F-43m CdSe(111)A on P63/mmc MoSe2(0001) | r2SCAN+rVV10 with HSE06 band edges | valence offset (film less substrate) 0.0538 eV | conduction offset (film less substrate) 0.0427 eV